HSE06 run on Ca2CdZnSe2S2 (space group Pm), SL with (m, n) = (2, 2) finished: mean distance from Se to its 4 nearest neighbours = 2.704 Å, mean distance from S to its 4 nearest neighbours = 2.601 Å